{"compound": "tetragonal CaPdNiGa2", "space_group": "I-4m2", "system": "at 2.5 GPa", "method": "GGA-PBEsol", "V/N [Å3/atom]": 17}
{"compound": "Ba2Ga5Sn3", "space_group": "C2/c", "method": "r2SCAN meta-GGA", "number of electrons in occupied 5p states per Ba atom": 5.9, "occupied Ba 5p band center relative to the Fermi level [eV]": -14.31, "number of electrons in occupied 4s states per Ga atom": 1.2, "occupied Ga 4s band center relative to the Fermi level [eV]": -6.35, "number of electrons in occupied 4p states per Ga atom": 2.2, "occupied Ga 4p band center relative to the Fermi level [eV]": -3.50}
{"compound": "Al2O3", "space_group": "Pna21", "system": "Al vacancy, site 4a at 0.18 0.35 0.2", "method": "r2SCAN with HSE06 band edges", "ZPL energy for electron capture by the -2 charge state [eV]": 4.26, "Franck–Condon relaxation energy on electron trapping by the -2 charge state [eV]": 1.53, "mean phonon energy ħω for electron capture at q = -2 [meV]": 74, "S (Huang–Rhys, lower bound) for e⁻ capture at q = -2": 20.6, "classical CC-diagram barrier to nonradiative electron trapping by a defect of charge -2 [eV]": 1.21, "vertical emission energy for radiative electron capture by the -2 state [eV]": 2.73}
{"compound": "cubic NbAgNi4", "space_group": "F-43m", "method": "HSE06 hybrid DFT", "ν_VRH": 0.325, "speed of sound (longitudinal, polycrystalline) [km s⁻¹]": 5.736, "S-wave velocity of the polycrystalline material [km s⁻¹]": 2.923, "Debye temperature (elastic) [K]": 421.5}